compound	method	remark	barrier to splitting gaseous H2O in the try's functional [eV]
orthorhombic perovskite CaTiO3 (001) surface	the study of a molecule's splitting in DFT (r2SCAN, on a path from the gas that only a learned potential relaxed)	on (001)	0.00